Calculations on tetragonal Y2RuNi in P4/mmm with MACE-MPA-0 (machine-learned potential) yield a cell volume of 79.20 Å³, a number of formula units Z of 1 and a volume per atom of 19.80 Å³.